DFT results

Ag1 O1 P1 Th1 (space group P4/nmm), temperature: 300 K / DFT (r2SCAN) (remark: These force constants put the top of the spectrum at 499 cm⁻¹, where frozen waves give 563, so the fit is doubtful) / lattice thermal conductivity along the a axis within a single 100 nm grain: 6.2 W m-1 K-1 / lattice thermal conductivity κ<sub>L</sub> of an individual 100 nm crystallite along the b axis: 6.2 W m-1 K-1 / single-grain lattice thermal conductivity κ<sub>l</sub> (c axis, 100 nm grain): 1.3 W m-1 K-1
Al1 B2 Fe1 O6 (space group R-3), temperature: 300 K / r²SCAN+U / lattice thermal conductivity along the a axis within a single 100 nm grain: 14 W m-1 K-1 / lattice thermal conductivity κ<sub>L</sub> of an individual 100 nm crystallite along the b axis: 14 W m-1 K-1 / single-grain lattice thermal conductivity κ<sub>l</sub> (c axis, 100 nm grain): 11 W m-1 K-1
Al1 Ga1 S3 (space group Cmc2<sub>1</sub>), temperature: 600 K / r²SCAN+rVV10 / lattice thermal conductivity along the a axis within a single 100 nm grain: 4.5 W m-1 K-1 / lattice thermal conductivity κ<sub>L</sub> of an individual 100 nm crystallite along the b axis: 0.52 W m-1 K-1 / single-grain lattice thermal conductivity κ<sub>l</sub> (c axis, 100 nm grain): 4.0 W m-1 K-1
As2 Mn1 Sr2 (space group Ibam), temperature: 300 K / r²SCAN+rVV10 / lattice thermal conductivity along the a axis within a single 100 nm grain: 1.8 W m-1 K-1 / lattice thermal conductivity κ<sub>L</sub> of an individual 100 nm crystallite along the b axis: 1.6 W m-1 K-1 / single-grain lattice thermal conductivity κ<sub>l</sub> (c axis, 100 nm grain): 2.8 W m-1 K-1